First-principles data

At the HSE12s level, Ge1 Mg2 Se6 Si1 (R3) shows a volume of the conventional unit cell (hexagonal axes) of 646.9 Å³ and a number of formula units Z of 3.
At the SevenNet-0 (machine-learned potential) level, the manganese nickel titanium oxide MnNi3Ti2O8 (R-3m) shows a unit cell volume (hexagonal axes) of 460.6 Å³ and a number of atoms in the cell of 42.
At the PBEsol level, the lutetium lead carbide Lu3PbC (Pm-3m) shows a conventional cell volume (5 atoms) of 105.0 Å³ and a volume per atom of 21.01 Å³.
At the MACE-MPA-0 (machine-learned potential) level, the lithium zirconium titanium oxide Li4ZrTiO6 (C2) shows a unit cell volume (24 atoms) of 232.8 Å³.
According to PBE+U, the rubidium palladium iron oxide Rb3PdFeO4 (Cmcm) has a volume of the conventional unit cell of 734.0 Å³ and a number of formula units Z of 4.
At the PBE level, the scandium iron iridium boride Sc2FeIr5B2 (P4/mbm) shows a volume of the unit cell (20 atoms) of 269.4 Å³ and a volume per atom of 13.47 Å³.
At the r²SCAN+U level, the yttrium iron fluoride YFeF6 (Fm-3m) shows a unit cell volume of 554.6 Å³ and a number of atoms in the cell of 32.
At the HSE06+D3 level, the calcium lead bromide Ca2PbBr6 (C2/m) shows a cell volume (Z = 2) of 629.3 Å³.